Simulation summary

With DFT (PBE), we obtain for thallous iodate (R3m) a magnetic moment of 0.00 μB per formula unit. Calculations on ditungsten trinitride (P6322) with r2SCAN meta-GGA yield a magnetic moment per formula unit of 0.00 μB. With r2SCAN meta-GGA, we obtain for SnZn2Ge2O8 (C2/c) a total magnetic moment per formula unit of 0.00 μB. Calculations on Cu2Ti (Fd-3m) with DFT-LDA (remark: another spin order may be lower) yield a net magnetic moment of 1.46 μB/formula unit. With r2SCAN+rVV10, we obtain for MgSn2S4 (Fd-3m) a net magnetic moment of 0.00 μB/formula unit. Calculations on Ga5Si (P4/mmm) with r2SCAN meta-GGA yield a total magnetic moment per formula unit of 0.00 μB. With DFT-LDA, we obtain for Mn2AsSb (P-6m2) a total spin moment of 6.22 μB/formula unit. With r2SCAN meta-GGA, we obtain for Ga2Ce5Ge (I4/mcm) (remark: the magnetic order is undecided) a net magnetic moment of 7.26 μB per formula unit. With r2SCAN meta-GGA, we obtain for Y4BS3 (Cmmm) a net magnetic moment of 0.00 μB/formula unit. Calculations on Ga3Mo2 (P4/mbm) with r2SCAN meta-GGA yield a total magnetic moment of 0.00 μB per formula unit. Calculations on PtBa (P63/mmc) with r2SCAN meta-GGA yield a net magnetic moment of 0.00 μB per formula unit. Calculations on corundum-type dimanganese trioxide (R-3c) with LAK yield a net magnetic moment of 8.0 μB per formula unit. Calculations on MgCo22C6 (Fm-3m) with DFT (PBE) (remark: another spin order may be lower) yield a total magnetic moment per formula unit of 25.29 μB. With r2SCAN+rVV10, we obtain for GeTe (R-3m) a total spin moment per formula unit of 0.00 μB. With r2SCAN meta-GGA, we obtain for HfScO2 (P-3m1) a magnetic moment of 0.00 μB per formula unit. With r2SCAN meta-GGA, we obtain for Nb4Ta2Hf (I4/mmm) a net magnetic moment of 0.00 μB per formula unit.